Calculated properties

Task: estimate the optB86b-vdW result for SnGe4C7 [P3m1].
Answer: calculated bandgap 0.0 eV

Task: estimate the B3LYP result for Mg5 Pb1 S1 Se5 [R3, rhombohedral] (same cell size and shape as Mg5HgSSe5).
Answer: calculated bandgap 2.8 eV

Task: estimate the DD-RSH-CAM with spin-orbit coupling result for Sc10TaNb9O40 [P2].
Answer: calculated bandgap 6.2 eV

Q: What does HSE06 give for the thallium scandium protactinium telluride Tl3ScPa2Te6 [C2/m, monoclinic]?
A: The calculated bandgap is 0.0 eV.